First-principles data

[r2SCAN+rVV10] a-Si₃₃.₄Ca₄.₁O₄₅.₆N₁₆.₉ (remark: a learned potential made the glass; this method failed its lab check; its conductivities tend to be low): AF thermal conductivity at 100 K = 0.429 W/m·K, AF thermal conductivity at 150 K = 0.626 W/m·K, AF thermal conductivity at 200 K = 0.768 W/m·K, AF thermal conductivity at 250 K = 0.873 W/m·K, AF thermal conductivity at 400 K = 1.06 W/m·K, AF thermal conductivity at 500 K = 1.13 W/m·K
[r2SCAN+rVV10] amorphous Si80Na15Zn5 oxide (remark: a learned potential made the glass; this method failed its lab check; its conductivities tend to be low): AF thermal conductivity at 100 K = 0.454 W/m·K, AF thermal conductivity at 150 K = 0.618 W/m·K, AF thermal conductivity at 200 K = 0.731 W/m·K, AF thermal conductivity at 250 K = 0.812 W/m·K, AF thermal conductivity at 400 K = 0.958 W/m·K, AF thermal conductivity at 500 K = 1.01 W/m·K
[r2SCAN+rVV10] amorphous germanium-silicon-selenium (37 at.% Ge, 18 at.% Si and 45 at.% Se) (remark: a learned potential made the glass; this method failed its lab check; its conductivities tend to be low): AF thermal conductivity at 600 K = 0.202 W/m·K
[r2SCAN+rVV10] a-Hf₂₀Al₁₀.₉Si₂.₁Ti₂.₁O₆₄.₉ (remark: a learned potential made the glass; this method failed its lab check; its conductivities tend to be low): AF thermal conductivity at 100 K = 0.373 W/m·K, AF thermal conductivity at 150 K = 0.543 W/m·K, AF thermal conductivity at 200 K = 0.679 W/m·K, AF thermal conductivity at 250 K = 0.781 W/m·K, AF thermal conductivity at 400 K = 0.952 W/m·K, AF thermal conductivity at 500 K = 1.01 W/m·K
[r2SCAN+rVV10] a-Sn₁₃.₁Ga₁₀.₈Zn₁₀Si₄.₆O₆₁.₅ (remark: a learned potential made the glass; this method failed its lab check; its conductivities tend to be low): AF thermal conductivity at 100 K = 0.433 W/m·K, AF thermal conductivity at 150 K = 0.566 W/m·K, AF thermal conductivity at 200 K = 0.654 W/m·K, AF thermal conductivity at 250 K = 0.714 W/m·K, AF thermal conductivity at 400 K = 0.807 W/m·K, AF thermal conductivity at 500 K = 0.836 W/m·K
[r2SCAN+rVV10] amorphous Hf73La21Ti6 oxide (remark: a learned potential made the glass; this method failed its lab check; its conductivities tend to be low): AF thermal conductivity at 600 K = 0.919 W/m·K
[r2SCAN+rVV10] a-Zn₁₉.₅In₁₄.₈Sn₈O₅₇.₇ (remark: a learned potential made the glass; this method failed its lab check; its conductivities tend to be low): AF thermal conductivity at 100 K = 0.448 W/m·K, AF thermal conductivity at 150 K = 0.585 W/m·K, AF thermal conductivity at 200 K = 0.679 W/m·K, AF thermal conductivity at 250 K = 0.742 W/m·K, AF thermal conductivity at 400 K = 0.838 W/m·K, AF thermal conductivity at 500 K = 0.865 W/m·K
[r2SCAN+rVV10] a-Hf₃₃.₄Al₁.₈O₅₅.₈N₉.₁ (remark: a learned potential made the glass; this method failed its lab check; its conductivities tend to be low): AF thermal conductivity at 600 K = 1.02 W/m·K
[r2SCAN+rVV10] a-SiN (3.029 g/cm3) (remark: a learned potential made the glass; this method failed its lab check; its conductivities tend to be low): AF thermal conductivity at 100 K = 0.517 W/m·K, AF thermal conductivity at 150 K = 0.829 W/m·K, AF thermal conductivity at 200 K = 1.06 W/m·K, AF thermal conductivity at 250 K = 1.23 W/m·K, AF thermal conductivity at 400 K = 1.51 W/m·K, AF thermal conductivity at 500 K = 1.61 W/m·K
[r2SCAN+rVV10] amorphous Si39Bi33Pb28 oxide (remark: a learned potential made the glass; this method failed its lab check; its conductivities tend to be low): AF thermal conductivity at 600 K = 0.473 W/m·K
[r2SCAN+rVV10] a-SiBC:H (30 at.% Si, 42 at.% B, 21 at.% C and 7 at.% H, 2.500 g/cm3) (remark: a learned potential made the glass; this method failed its lab check; its conductivities tend to be low): AF thermal conductivity at 600 K = 1.27 W/m·K
[r2SCAN+rVV10] amorphous Zn40In34Sn26 oxide (remark: a learned potential made the glass; this method failed its lab check; its conductivities tend to be low): AF thermal conductivity at 100 K = 0.445 W/m·K, AF thermal conductivity at 150 K = 0.582 W/m·K, AF thermal conductivity at 200 K = 0.677 W/m·K, AF thermal conductivity at 250 K = 0.741 W/m·K, AF thermal conductivity at 400 K = 0.839 W/m·K, AF thermal conductivity at 500 K = 0.868 W/m·K
[r2SCAN+rVV10] a-SiC₀.₆₁₃ (2.280 g/cm3) (remark: a learned potential made the glass; this method failed its lab check; its conductivities tend to be low): AF thermal conductivity at 100 K = 0.367 W/m·K, AF thermal conductivity at 150 K = 0.544 W/m·K, AF thermal conductivity at 200 K = 0.659 W/m·K, AF thermal conductivity at 250 K = 0.734 W/m·K, AF thermal conductivity at 400 K = 0.841 W/m·K, AF thermal conductivity at 500 K = 0.872 W/m·K
[r2SCAN+rVV10] a-SiC:H (19 at.% Si, 70 at.% C and 11 at.% H, 2.460 g/cm3) (remark: a learned potential made the glass; this method failed its lab check; its conductivities tend to be low): AF thermal conductivity at 100 K = 0.415 W/m·K, AF thermal conductivity at 150 K = 0.672 W/m·K, AF thermal conductivity at 200 K = 0.879 W/m·K, AF thermal conductivity at 250 K = 1.04 W/m·K, AF thermal conductivity at 400 K = 1.34 W/m·K, AF thermal conductivity at 500 K = 1.44 W/m·K
[r2SCAN+rVV10] amorphous silver-selenium-sulfur (11 at.% Ag, 60 at.% Se and 29 at.% S) (remark: a learned potential made the glass; this method failed its lab check; its conductivities tend to be low): AF thermal conductivity at 100 K = 0.139 W/m·K, AF thermal conductivity at 150 K = 0.146 W/m·K, AF thermal conductivity at 200 K = 0.148 W/m·K, AF thermal conductivity at 250 K = 0.149 W/m·K, AF thermal conductivity at 400 K = 0.151 W/m·K, AF thermal conductivity at 500 K = 0.151 W/m·K
[r2SCAN+rVV10] a-B₇N₃ (3.190 g/cm3) (remark: a learned potential made the glass; the glass is under strong stress; this method failed its lab check; its conductivities tend to be low): AF thermal conductivity at 600 K = 3.34 W/m·K
[r2SCAN+rVV10] a-SiN:H (65 at.% Si, 25 at.% N and 10 at.% H, 2.596 g/cm3) (remark: a learned potential made the glass; this method failed its lab check; its conductivities tend to be low): AF thermal conductivity at 100 K = 0.412 W/m·K, AF thermal conductivity at 150 K = 0.581 W/m·K, AF thermal conductivity at 200 K = 0.689 W/m·K, AF thermal conductivity at 250 K = 0.759 W/m·K, AF thermal conductivity at 400 K = 0.863 W/m·K, AF thermal conductivity at 500 K = 0.893 W/m·K
[r2SCAN+rVV10] a-Zn₂₉.₃Ge₁₀.₉Ga₃.₅O₅₆.₃ (remark: a learned potential made the glass; this method failed its lab check; its conductivities tend to be low): AF thermal conductivity at 100 K = 0.437 W/m·K, AF thermal conductivity at 150 K = 0.551 W/m·K, AF thermal conductivity at 200 K = 0.622 W/m·K, AF thermal conductivity at 250 K = 0.670 W/m·K, AF thermal conductivity at 400 K = 0.743 W/m·K, AF thermal conductivity at 500 K = 0.766 W/m·K
[r2SCAN+rVV10] a-Al₂₆.₁Hf₈.₆Nb₂.₆O₆₂.₈ (remark: a learned potential made the glass; this method failed its lab check; its conductivities tend to be low): AF thermal conductivity at 100 K = 0.414 W/m·K, AF thermal conductivity at 150 K = 0.650 W/m·K, AF thermal conductivity at 200 K = 0.839 W/m·K, AF thermal conductivity at 250 K = 0.982 W/m·K, AF thermal conductivity at 400 K = 1.23 W/m·K, AF thermal conductivity at 500 K = 1.31 W/m·K
[r2SCAN+rVV10] amorphous Ge25In20As6Se49 (remark: a learned potential made the glass; this method failed its lab check; its conductivities tend to be low): AF thermal conductivity at 100 K = 0.183 W/m·K, AF thermal conductivity at 150 K = 0.198 W/m·K, AF thermal conductivity at 200 K = 0.204 W/m·K, AF thermal conductivity at 250 K = 0.207 W/m·K, AF thermal conductivity at 400 K = 0.210 W/m·K, AF thermal conductivity at 500 K = 0.211 W/m·K
[r2SCAN+rVV10] a-Bi₂₀.₉Pb₁₅.₁Zr₅.₉O₅₈.₂ (remark: a learned potential made the glass; the cells have voids; this method failed its lab check; its conductivities tend to be low): AF thermal conductivity at 600 K = 0.457 W/m·K
[r2SCAN+rVV10] amorphous Sn52Ga24Zn24 oxide (remark: a learned potential made the glass; this method failed its lab check; its conductivities tend to be low): AF thermal conductivity at 600 K = 0.928 W/m·K
[r2SCAN+rVV10] a-Hf₂₂.₂Al₁₄.₃Sr₅.₅O₃₁.₃N₂₆.₇ (remark: a learned potential made the glass; this method failed its lab check; its conductivities tend to be low): AF thermal conductivity at 600 K = 0.826 W/m·K
[r2SCAN+rVV10] a-Si₁₅.₂Al₁₀.₈P₇.₈O₆₆.₂ (remark: a learned potential made the glass; this method failed its lab check; its conductivities tend to be low): AF thermal conductivity at 600 K = 1.07 W/m·K
[r2SCAN+rVV10] amorphous As31Te50Se19 (remark: a learned potential made the glass; this method failed its lab check; its conductivities tend to be low): AF thermal conductivity at 100 K = 0.125 W/m·K, AF thermal conductivity at 150 K = 0.129 W/m·K, AF thermal conductivity at 200 K = 0.131 W/m·K, AF thermal conductivity at 250 K = 0.132 W/m·K, AF thermal conductivity at 400 K = 0.133 W/m·K, AF thermal conductivity at 500 K = 0.133 W/m·K
[r2SCAN+rVV10] a-Zr₁₆.₉Hf₁₄.₂La₂.₇O₆₆.₂ (remark: a learned potential made the glass; this method failed its lab check; its conductivities tend to be low): AF thermal conductivity at 100 K = 0.439 W/m·K, AF thermal conductivity at 150 K = 0.618 W/m·K, AF thermal conductivity at 200 K = 0.749 W/m·K, AF thermal conductivity at 250 K = 0.842 W/m·K, AF thermal conductivity at 400 K = 0.988 W/m·K, AF thermal conductivity at 500 K = 1.03 W/m·K
[r2SCAN+rVV10] amorphous Hf64Lu30Ti6 oxide (remark: a learned potential made the glass; this method failed its lab check; its conductivities tend to be low): AF thermal conductivity at 100 K = 0.394 W/m·K, AF thermal conductivity at 150 K = 0.542 W/m·K, AF thermal conductivity at 200 K = 0.656 W/m·K, AF thermal conductivity at 250 K = 0.739 W/m·K, AF thermal conductivity at 400 K = 0.872 W/m·K, AF thermal conductivity at 500 K = 0.913 W/m·K
[r2SCAN+rVV10] a-Sn₁₁In₁₀.₆Al₉.₅Ga₆.₈O₆₂.₂ (remark: a learned potential made the glass; this method failed its lab check; its conductivities tend to be low): AF thermal conductivity at 600 K = 0.917 W/m·K
[r2SCAN+rVV10] a-Al₂₉.₉Ti₈.₄O₆₁.₇ (remark: a learned potential made the glass; this method failed its lab check; its conductivities tend to be low): AF thermal conductivity at 100 K = 0.547 W/m·K, AF thermal conductivity at 150 K = 0.863 W/m·K, AF thermal conductivity at 200 K = 1.11 W/m·K, AF thermal conductivity at 250 K = 1.29 W/m·K, AF thermal conductivity at 400 K = 1.59 W/m·K, AF thermal conductivity at 500 K = 1.69 W/m·K
[r2SCAN+rVV10] a-Al₃₀.₈Zr₇.₇O₆₁.₅ (remark: a learned potential made the glass; this method failed its lab check; its conductivities tend to be low): AF thermal conductivity at 100 K = 0.514 W/m·K, AF thermal conductivity at 150 K = 0.805 W/m·K, AF thermal conductivity at 200 K = 1.03 W/m·K, AF thermal conductivity at 250 K = 1.20 W/m·K, AF thermal conductivity at 400 K = 1.48 W/m·K, AF thermal conductivity at 500 K = 1.57 W/m·K
[r2SCAN+rVV10] amorphous germanium-tellurium-selenium (40 at.% Ge, 36 at.% Te and 24 at.% Se) (remark: a learned potential made the glass; this method failed its lab check; its conductivities tend to be low): AF thermal conductivity at 100 K = 0.142 W/m·K, AF thermal conductivity at 150 K = 0.148 W/m·K, AF thermal conductivity at 200 K = 0.151 W/m·K, AF thermal conductivity at 250 K = 0.152 W/m·K, AF thermal conductivity at 400 K = 0.154 W/m·K, AF thermal conductivity at 500 K = 0.154 W/m·K
[r2SCAN+rVV10] a-Si₂₆.₅Ba₅.₄B₃.₉O₆₄.₂ (remark: a learned potential made the glass; this method failed its lab check; its conductivities tend to be low): AF thermal conductivity at 100 K = 0.381 W/m·K, AF thermal conductivity at 150 K = 0.516 W/m·K, AF thermal conductivity at 200 K = 0.611 W/m·K, AF thermal conductivity at 250 K = 0.681 W/m·K, AF thermal conductivity at 400 K = 0.807 W/m·K, AF thermal conductivity at 500 K = 0.854 W/m·K